According to DFT-HSE06, Bi7O5F11 in C2 (remark: it relaxed far from the starting structure) has a unit cell volume (Z = 2) of 699.2 Å³ and a volume per atom of 15.20 Å³.

At the DFT-PBEsol level, B3N2As in I-4m2 shows a unit cell volume of 97.56 Å³ and a number of atoms in the cell of 12.

According to SevenNet-l3i5+D3(BJ) (machine-learned potential), CdHg3MgTe5 in R3m has a unit cell volume (hexagonal axes) of 1041 Å³ and a number of atoms in the cell of 30.

At the DFT-r2SCAN level, Ca3NbBi5 in P6_3/mcm shows a unit cell volume (Z = 2) of 518.6 Å³.